[r²SCAN+U and HSE06] pseudobrookite Fe₂TiO₅: static dielectric constant ε_0 = 22.4
[GGA-PBEsol] InAl₂PAs₂ in I-4m2, #119, -3% [110] uniaxial strain: minimum optical phonon frequency ω_min at the Γ point (imaginary modes negative) = 59.99 1/cm, average lattice thermal conductivity at room temperature = 15.96 W/m-K, lattice thermal conductivity perpendicular to the c axis at room temperature = 18.67 W/m-K, mean phonon thermal conductivity κ_ph at room temperature, excluding phonon-isotope scattering = 15.98 W/m-K